Computed values

At the r2SCAN level, Sc5Co2 in C2/c shows a permittivity at 633 nm (ε1) of 0.80 and a permittivity at 633 nm (ε2) of 23.
At the r2SCAN level, BeCu2Br2Cl2 in Fmm2 shows a hole mass (harmonic mean over directions) of 1.599 m_e, a highest zone-centre vibration of the computed cell of 532.4 cm⁻¹ and an energy of mixing from BeCu2Cl4 and BeCu2Br4 in the I-42m structure of 2.273 meV/atom.
At the r2SCAN level, hexagonal LaPt4In4 in P63/mmc shows a colour CIELAB (L*) of 76, a colour CIELAB (a*) of 1, a colour CIELAB (b*) of 3 and a colour CIELAB (C*) of 3.
According to r2SCAN+rVV10, orthorhombic LiH2F3 in Pnma has a highest phonon frequency of 2926 cm-1, a highest longitudinal phonon frequency at gamma of 2926 cm-1, a mean phonon frequency of 699 cm-1, a Debye temperature of the mean phonon frequency of 1341 K, a widest phonon gap of 1094 cm-1 and a zero point energy of 130.0 meV/atom.